Computed values

formula & symmetry & method & ⟨V_Bader⟩(Zr) [Å³] & ⟨V_Bader⟩(Zn) [Å³] & ⟨V_Bader⟩(C) [Å³] \\
\hline
ZnZr4C3 & P63/mmc, #194 & r²SCAN & 13.0 & 25.1 & 14.7 \\